First-principles data

When intermetallic Y3Pd4In2 (C2/m) is calculated with r2SCAN meta-GGA, the second-order elastic constant C11 is 96.3 GPa, the second-order elastic constant C12 is 77.8 GPa, the second-order elastic constant C13 is 63.6 GPa, the second-order elastic constant C22 is 146 GPa, the second-order elastic constant C23 is 93.5 GPa and the second-order elastic constant C33 is 124 GPa. When the cobalt manganese iron nitride CoMn2FeN4 (I-4) is calculated with r2SCAN meta-GGA, the second-order elastic constant C11 is 221 GPa, the second-order elastic constant C12 is 148 GPa, the second-order elastic constant C13 is 140 GPa, the second-order elastic constant C33 is 214 GPa, the second-order elastic constant C44 is 74.6 GPa and the second-order elastic constant C66 is 70.0 GPa. We ran r2SCAN meta-GGA on the hafnium nitride Hf5N4 (I4/m) and found that its second-order elastic constant C16 is 2.2 GPa. We ran r2SCAN meta-GGA on the calcium indium nitride Ca3InN3 (Cmcm) and found that its second-order elastic constant C11 is 157 GPa, its second-order elastic constant C12 is 47.4 GPa, its second-order elastic constant C13 is 55.0 GPa, its second-order elastic constant C22 is 120 GPa, its second-order elastic constant C23 is 38.2 GPa and its second-order elastic constant C33 is 157 GPa. When DyMn2Ge2 (I4/mmm) is calculated with r2SCAN meta-GGA, the second-order elastic constant C11 is 155 GPa, the second-order elastic constant C12 is 51.1 GPa, the second-order elastic constant C13 is 51.3 GPa, the second-order elastic constant C33 is 159 GPa, the second-order elastic constant C44 is 50.6 GPa and the second-order elastic constant C66 is 50.9 GPa. When Zr4Rh3Ir (I4/mmm) is calculated with r2SCAN meta-GGA, the second-order elastic constant C11 is 225 GPa, the second-order elastic constant C12 is 137 GPa, the second-order elastic constant C13 is 157 GPa, the second-order elastic constant C33 is 193 GPa, the second-order elastic constant C44 is 41.8 GPa and the second-order elastic constant C66 is 13.3 GPa. We ran r2SCAN meta-GGA on intermetallic Sc8PtZn2 (C2/m) and found that its second-order elastic constant C11 is 106 GPa, its second-order elastic constant C12 is 50.9 GPa, its second-order elastic constant C13 is 61.8 GPa, its second-order elastic constant C22 is 113 GPa, its second-order elastic constant C23 is 53.0 GPa and its second-order elastic constant C33 is 110 GPa. When the barium hafnium nitride Ba5Hf2N6 (P-1) is calculated with r2SCAN meta-GGA, the second-order elastic constant C44 is 29.0 GPa, the second-order elastic constant C55 is 29.7 GPa, the second-order elastic constant C66 is 23.8 GPa, the second-order elastic constant C14 is 0.6 GPa, the second-order elastic constant C15 is 5.3 GPa and the second-order elastic constant C16 is -3.1 GPa. We ran r2SCAN meta-GGA on SrInAl (Ima2) and found that its second-order elastic constant C11 is 85.5 GPa, its second-order elastic constant C12 is 32.2 GPa, its second-order elastic constant C13 is 19.0 GPa, its second-order elastic constant C22 is 70.3 GPa, its second-order elastic constant C23 is 27.3 GPa and its second-order elastic constant C33 is 79.5 GPa. When MgWO4 (C2/c) is calculated with r2SCAN meta-GGA (remark: elastically unstable), the second-order elastic constant C44 is 61.5 GPa, the second-order elastic constant C55 is 83.6 GPa, the second-order elastic constant C66 is -14.3 GPa, the second-order elastic constant C15 is 10.4 GPa, the second-order elastic constant C25 is -7.7 GPa and the second-order elastic constant C35 is -8.4 GPa. When intermetallic Ta2FeIr9 (P4/mmm) is calculated with r2SCAN meta-GGA, the second-order elastic constant C11 is 526 GPa, the second-order elastic constant C12 is 231 GPa, the second-order elastic constant C13 is 241 GPa, the second-order elastic constant C33 is 519 GPa, the second-order elastic constant C44 is 247 GPa and the second-order elastic constant C66 is 253 GPa. When ZnGaAlSe4 (I-4) is calculated with r2SCAN meta-GGA, the second-order elastic constant C16 is 0.5 GPa. We ran r2SCAN meta-GGA on intermetallic Sc5TiAl4 (P4/mmm) and found that its second-order elastic constant C11 is 107 GPa, its second-order elastic constant C12 is 60.3 GPa, its second-order elastic constant C13 is 72.9 GPa, its second-order elastic constant C33 is 98.0 GPa, its second-order elastic constant C44 is 92.7 GPa and its second-order elastic constant C66 is 78.3 GPa. When the barium strontium bismuth oxide Ba2SrBiO6 (P2_1/c) is calculated with r2SCAN meta-GGA, the second-order elastic constant C44 is 34.8 GPa, the second-order elastic constant C55 is 32.1 GPa, the second-order elastic constant C66 is 46.4 GPa, the second-order elastic constant C15 is -3.9 GPa, the second-order elastic constant C25 is 9.4 GPa and the second-order elastic constant C35 is -8.1 GPa. When the lanthanum silver copper sulfide La4AgCu6S10 (P-1) is calculated with r2SCAN meta-GGA, the second-order elastic constant C44 is 39.5 GPa, the second-order elastic constant C55 is 29.1 GPa, the second-order elastic constant C66 is 34.7 GPa, the second-order elastic constant C14 is 1.5 GPa, the second-order elastic constant C15 is -3.4 GPa and the second-order elastic constant C16 is -2.1 GPa. We ran r2SCAN meta-GGA on LaMgGa4 (P6/mmm) and found that its second-order elastic constant C11 is 106 GPa, its second-order elastic constant C12 is 71.0 GPa, its second-order elastic constant C13 is 34.3 GPa, its second-order elastic constant C33 is 125 GPa and its second-order elastic constant C44 is 57.4 GPa. We ran r2SCAN meta-GGA on intermetallic ZrPtGa2 (Cmcm) and found that its second-order elastic constant C11 is 250 GPa, its second-order elastic constant C12 is 109 GPa, its second-order elastic constant C13 is 135 GPa, its second-order elastic constant C22 is 277 GPa, its second-order elastic constant C23 is 93.6 GPa and its second-order elastic constant C33 is 207 GPa. We ran r2SCAN+U+rVV10 on NiC4O4·4H2O (C2/c) and found that its second-order elastic constant C44 is 2.2 GPa, its second-order elastic constant C55 is 9.9 GPa, its second-order elastic constant C66 is 36.8 GPa, its second-order elastic constant C15 is 6.9 GPa, its second-order elastic constant C25 is 3.8 GPa and its second-order elastic constant C35 is 0.5 GPa. We ran r2SCAN meta-GGA on ZrSi2-type hafnium digermanide and found that its second-order elastic constant C44 is 73.7 GPa, its second-order elastic constant C55 is 106 GPa and its second-order elastic constant C66 is 68.2 GPa. We ran r2SCAN meta-GGA on Pt5GaSn (P4/mmm) and found that its second-order elastic constant C11 is 256 GPa, its second-order elastic constant C12 is 174 GPa, its second-order elastic constant C13 is 163 GPa, its second-order elastic constant C33 is 265 GPa, its second-order elastic constant C44 is 85.3 GPa and its second-order elastic constant C66 is 101 GPa. When Y6InAs2Te3 (C2/m) is calculated with r2SCAN+rVV10, the second-order elastic constant C11 is 150 GPa, the second-order elastic constant C12 is 21.6 GPa, the second-order elastic constant C13 is 27.1 GPa, the second-order elastic constant C22 is 116 GPa, the second-order elastic constant C23 is 65.7 GPa and the second-order elastic constant C33 is 113 GPa. We ran r2SCAN meta-GGA on HoPdBi (F-43m) and found that its second-order elastic constant C11 is 142 GPa, its second-order elastic constant C12 is 63.1 GPa and its second-order elastic constant C44 is 45.2 GPa. When intermetallic Ti3ZnIn2 (P4/mmm) is calculated with r2SCAN meta-GGA, the second-order elastic constant C11 is 197 GPa, the second-order elastic constant C12 is 49.0 GPa, the second-order elastic constant C13 is 70.3 GPa, the second-order elastic constant C33 is 169 GPa, the second-order elastic constant C44 is 87.0 GPa and the second-order elastic constant C66 is 44.5 GPa. When intermetallic VCr7 (I4/mmm) is calculated with r2SCAN meta-GGA, the second-order elastic constant C11 is 249 GPa, the second-order elastic constant C12 is 72.7 GPa, the second-order elastic constant C13 is 27.4 GPa, the second-order elastic constant C33 is 295 GPa, the second-order elastic constant C44 is 82.9 GPa and the second-order elastic constant C66 is 136 GPa.